Calculations on ThCr2Si2-type SrCo2Si2 (I4/mmm) with r2SCAN meta-GGA yield a vibrational entropy S_vib at T = 50 K of 8.0 J/(mol K), a vibrational entropy S_vib at T = 100 K of 33.0 J/(mol K), a vibrational entropy S_vib at T = 200 K of 85.5 J/(mol K), a vibrational entropy S_vib at T = 298 K of 126.5 J/(mol K), a vibrational entropy S_vib at T = 600 K of 207.5 J/(mol K) and a vibrational entropy S_vib at T = 1000 K of 269.5 J/(mol K).
Calculations on Y2NiRh3As4 (P-4m2, no. 115) with r2SCAN meta-GGA yield an energy above the convex hull of 122 meV atom⁻¹, an atomisation energy per atom of 4.96 eV per atom, a density of states at the Fermi level of 0.58 per eV per atom, a bare Sommerfeld coefficient of 13.7 mJ/(mol K²) and a volumetric mass density of 8.07 g/cm^3.
With r2SCAN meta-GGA, we obtain for Pd7Au3In (P1, no. 1) an energy above the convex hull of 6 meV atom⁻¹, an atomisation energy per atom of 4.00 eV per atom, a density of states at the Fermi level of 0.42 per eV per atom, a bare Sommerfeld coefficient of 10.9 mJ/(mol K²), a volumetric mass density of 13.71 g/cm^3 and a SOC-corrected formation energy of -0.248 eV per atom.
With r2SCAN meta-GGA, we obtain for SrCaO2 (I41/amd, no. 141) a Cv (T = 50 K) of 12.8 J/(mol K), a Cv (T = 100 K) of 42.4 J/(mol K), a Cv (T = 200 K) of 75.2 J/(mol K), a Cv (T = 298 K) of 87.2 J/(mol K), a Cv (T = 600 K) of 96.4 J/(mol K) and a Cv (T = 1000 K) of 98.4 J/(mol K).
Calculations on AgMgGaSe3 (Cm, no. 8) with r2SCAN+rVV10 yield a vibrational entropy S_vib at T = 50 K of 40.8 J/(mol K), a vibrational entropy S_vib at T = 100 K of 94.2 J/(mol K), a vibrational entropy S_vib at T = 200 K of 174.6 J/(mol K), a vibrational entropy S_vib at T = 298 K of 229.2 J/(mol K), a vibrational entropy S_vib at T = 600 K of 330.6 J/(mol K) and a vibrational entropy S_vib at T = 1000 K of 406.2 J/(mol K).
Calculations on Ba3Rh4Sb4 (Immm, no. 71) with r2SCAN+rVV10 yield an energy above the convex hull of 80 meV atom⁻¹, an atomisation energy per atom of 4.53 eV per atom, a density of states at the Fermi level of 0.66 per eV per atom, a bare Sommerfeld coefficient of 17.1 mJ/(mol K²), a volumetric mass density of 7.65 g/cm^3 and a SOC-corrected formation energy of -0.783 eV per atom.
With r2SCAN meta-GGA, we obtain for MgZn2-type TmOs2 (remark: 4f levels left out) an energy above the convex hull of 0.0 meV atom⁻¹, a density of states at the Fermi level of 0.99 per eV per atom, a bare Sommerfeld coefficient of 7.02 mJ/(mol K²), a volumetric mass density of 17.45 g/cm^3 and a SOC-corrected formation energy of -0.474 eV per atom.
With r2SCAN+rVV10, we obtain for Co2VTe3 (P21/m, no. 11) an energy above the convex hull of 86 meV atom⁻¹, an atomisation energy per atom of 3.97 eV per atom, a density of states at the Fermi level of 0.29 per eV per atom, a bare Sommerfeld coefficient of 4.14 mJ/(mol K²), a volumetric mass density of 6.77 g/cm^3 and a SOC-corrected formation energy of -0.229 eV per atom.
Calculations on BaSr2Fe2O6 (I4/mmm, no. 139) with r2SCAN+U yield a vibrational entropy S_vib at T = 50 K of 19 J/(mol K), a vibrational entropy S_vib at T = 100 K of 74 J/(mol K), a vibrational entropy S_vib at T = 200 K of 183 J/(mol K), a vibrational entropy S_vib at T = 298 K of 268 J/(mol K), a vibrational entropy S_vib at T = 600 K of 442 J/(mol K) and a vibrational entropy S_vib at T = 1000 K of 579 J/(mol K).
Calculations on CuGePS (R3m, no. 160) with r2SCAN meta-GGA yield a Cv (T = 50 K) of 21.2 J/(mol K), a Cv (T = 100 K) of 48.0 J/(mol K), a Cv (T = 200 K) of 77.6 J/(mol K), a Cv (T = 298 K) of 88.4 J/(mol K), a Cv (T = 600 K) of 96.8 J/(mol K) and a Cv (T = 1000 K) of 98.8 J/(mol K).
Calculations on V4IrNi3 (R-3m, no. 166) with PBEsol+DMFT yield a Sommerfeld constant of 48.248 mJ/(mol K²).
With r2SCAN+U+rVV10, we obtain for Sr2FeO3Br (P4/nmm, no. 129) a vibrational entropy S_vib at T = 50 K of 15.4 J/(mol K), a vibrational entropy S_vib at T = 100 K of 56.7 J/(mol K), a vibrational entropy S_vib at T = 200 K of 131.6 J/(mol K), a vibrational entropy S_vib at T = 298 K of 188.3 J/(mol K), a vibrational entropy S_vib at T = 600 K of 300.3 J/(mol K) and a vibrational entropy S_vib at T = 1000 K of 387.1 J/(mol K).